DFT results

La2SeSCl2 (Pmn21) / EV93 / mean clamped-ion dielectric constant 6.228 / zero-frequency electronic refractive index (directional average) 2.496
In2Si2S5O (Cm) / DFT (PBEsol) (remark: doubtful) / mean clamped-ion dielectric constant 7.471 / zero-frequency electronic refractive index (directional average) 2.733
Sr4SnTe5 (I4/mmm) / DFT (PBEsol) (remark: doubtful) / mean clamped-ion dielectric constant 10.70 / zero-frequency electronic refractive index (directional average) 3.271
monoclinic CaGe2O5 / DFT (PBEsol) / mean clamped-ion dielectric constant 3.886 / zero-frequency electronic refractive index (directional average) 1.971
TiAuGa (F-43m) / DFT (PBEsol) (remark: doubtful) / mean clamped-ion dielectric constant 24.65 / zero-frequency electronic refractive index (directional average) 4.964
Na2GeN2 (I4/mmm) / DFT-LDA (remark: doubtful) / mean clamped-ion dielectric constant 4.292 / zero-frequency electronic refractive index (directional average) 2.072
K2PdO2 (Immm) / DFT (PBEsol) / mean clamped-ion dielectric constant 4.335 / zero-frequency electronic refractive index (directional average) 2.082
LaYO3 (R-3) / DFT (PBEsol) / mean clamped-ion dielectric constant 4.446 / zero-frequency electronic refractive index (directional average) 2.109 / extraordinary minus ordinary refractive index -0.044